According to r²SCAN+U, SrV2F6 (space group P-31m) has a TN of 51 K, a mean-field ordering temperature of 139 K, a Curie-Weiss temperature θCW of -141 K, a bandwidth of spin-wave excitations of 24 meV and a maximum magnon velocity of 8.0 km s⁻¹. At the r2SCAN level, FeCo4 (space group I4/m) shows a density of 8.70 g/cm^3, a cohesive energy Ec of 4.78 eV per atom and a density of states at the Fermi level of 0.72 per eV per atom. According to r²SCAN+rVV10, Cs2ErInBr6 (space group P2_1/c) (remark: 4f moments left out) has a magnetic moment of 0.00 μB per atom. At the r²SCAN+rVV10 level, RaPbBr4 (space group P4/mmm) shows a conduction-band effective mass of 0.39 mₑ. According to r2SCAN, ScHf3N5 (space group Cmcm) has an enthalpy of formation of -1.92 eV per atom. At the r²SCAN+rVV10 with HSE06 band edges level, KAuSe (space group Cmcm) shows an n-type pinning energy below the conduction band minimum of 1.20 eV. At the r²SCAN+rVV10 level, CsHgNpTe3 (space group Cmcm) shows a magnetization of 0.21 T. At the r²SCAN + spin-orbit coupling level, electrons in the conduction band of kesterite Cu2BeSnSe4 (remark: The undoped crystal's own electrons and holes change the coefficient by 10 μV/K or more up to 10¹⁸ per cm³ at 600 K and up to 10¹⁹ at 900 K, and the second set's often at heavier doping and lower temperature too. Those values hang on the gap, and on giving electrons and holes the same relaxation time. r2SCAN usually makes a gap too narrow. HSE06 gives these bands a gap of 1.12 eV) shows a maximum power factor per unit relaxation time (PF/τ) for Seebeck magnitudes ≥ 100 μV/K at 300 K of 4.9 ×10¹⁰ W/(m K² s). At the r2SCAN level, Y5Ni2Te (space group I4/mcm) shows a plasma frequency of 2.05 eV, an rms Fermi velocity ⟨v_F²⟩^(1/2) of 2.35 ×10⁵ m/s and an electrical resistivity times electron MFP of 29.1 ×10⁻¹⁶ Ω m². According to LDA, MgZrRhIn (space group F-43m) (remark: without LO-TO splitting) has a highest phonon wavenumber at q = 0 (without LO–TO splitting) of 304 1/cm. At the Stillinger-Weber (force field) level, ordered Cd0.5Hg0.5Se0.25S0.5Te0.25 (space group Pm) (uniaxial [010] strain of +2%, laterally clamped) shows a minimum optical phonon frequency ω_min at the Γ point (imaginary modes negative) of 51.83 1/cm. At the r2SCAN level, the (101) surface of YCoSn (space group Pnma) (outermost layer YSn, subsurface Y, Co and Sn) shows a mean tensile surface stress (τ11 + τ22)/2 of 1.1 N/m. According to vdW-DF3-opt1, the (10-10) surface of Ca3Sn (space group P63/m) (12.4 Å film) has an electron work function of 2.86 eV. According to HSE06, Ba3Th2UN6 (space group C2/m) has a calculated E_gap of 0.00 eV. According to PBEsol, LaLuO3 (space group P-6m2) has an enthalpy of formation of -3.32 eV per atom. At the PBEsol level, OsSi4P4 (space group P1) ([010] axis strained uniaxially by -1.5%) (remark: without LO-TO splitting) shows a highest phonon wavenumber at q = 0 (without LO–TO splitting) of 526 1/cm. At the r²SCAN with HSE06 band edges level, a W dopant on a C site in 4H-SiC (on the 2b lattice site, (x, y, z) = (1/3, 2/3, 0.44)) (remark: further charges may be stable) shows a PL FWHM (300 K, electron capture, initial charge +2) of 0.51 eV. At the r2SCAN level, ScNiSi3 (space group Cmmm) shows an energy below which phonons contribute half of the electrical resistivity at 77 K of 20 meV. According to r2SCAN, NiIr2Ga3 (space group P-3m1) has a number of 3d electrons per nickel atom in filled states of 8.9, a Ni 3d-band center vs. EF (occupied states) of -2.17 eV, a number of 5d electrons per iridium atom in filled states of 8.1, an Ir 5d-band center vs. EF (occupied states) of -3.47 eV, a number of 4s electrons per gallium atom in filled states of 1.0 and a Ga 4s-band center vs. EF (occupied states) of -8.38 eV. At the r2SCAN level, GdZnIn (space group P63/mmc) shows a R(450 nm) of 46 %, a R(550 nm) of 49 %, a R(633 nm) of 52 % and a R(650 nm) of 53 %. According to r²SCAN+rVV10, Tl4CdI6 (space group P4/mnc) (remark: without LO-TO splitting) has a highest phonon wavenumber at q = 0 (without LO–TO splitting) of 155 1/cm. According to r2SCAN, PdPt3Ga (space group Cmcm) has an average QTAIM atomic volume of Pd of 14.2 Å³, an average QTAIM atomic volume of Pt of 16.6 Å³ and an average QTAIM atomic volume of Ga of 10.6 Å³. According to r²SCAN with HSE06 band edges, a Cu vacancy in CuZn2GaS4 (space group I-42m) has a (0/-) CTL above the VBM of 0.11 eV and a (0/-) CTL below the CBM of 2.52 eV. At the r2SCAN level, Ca2ScSbO6 (space group C2/m) shows a band center of the strongest IR absorption of 631 1/cm, a maximum IR mode intensity of 1170 km/mol, an infrared intensity sum of 9058 km/mol and a maximum polar-mode LO frequency ωLO of 784 1/cm. At the r²SCAN+U+rVV10 level, Rb2NiSnBr6 (space group Fm-3m) shows a magnetic moment of 0.00 μB per atom. According to r2SCAN, SrB2O4 (space group Pbcn) has a magnitude of the B quadrupole coupling constant of 2.50 MHz and a B NQR frequency ν_NQR (highest line) of 1.31 MHz. According to PBEsol on HSE06 bands, electrons in the conduction band of β-TeO3 has a transport effective mass along the a axis at 300 K of 0.60 mₑ and a conductivity effective mass m*σ along c (T = 300 K) of 0.43 mₑ. At the r2SCAN level, Sr6YAl(BO3)6 (space group R-3) shows a shear modulus μ of 50.2 GPa, a Young's modulus E of 128 GPa, a Poisson coefficient of 0.27, a density of 4.25 g/cm^3, a K of 91.3 GPa and a universal elastic anisotropy index of 0.21. At the HSE06 level, Rb2Cu2HfS4 (space group C222) shows a d_max from Hf to its first coordination shell of 2.379 Å. At the r2SCAN level, La2O2(SO4) (space group I-42m) shows a mean atomic volume of 14.9 Å3/atom. At the r2SCAN level, BaCuF6 (space group R-3m) shows an interband part of Im ε(ω) at a photon energy of 3 eV of 2.1 and an interband part of Im ε(ω) at a photon energy of 5 eV of 0.74. According to r2SCAN, MoNiAu2 (space group P4mm) has a plasma frequency of 5.11 eV, an rms Fermi velocity ⟨v_F²⟩^(1/2) of 4.64 ×10⁵ m/s, an electrical resistivity times electron MFP of 9.60 ×10⁻¹⁶ Ω m², a ħω_p,min of 4.33 eV, a largest principal plasma frequency of 5.46 eV and a ρλ product along the best axis of 8.37 ×10⁻¹⁶ Ω m².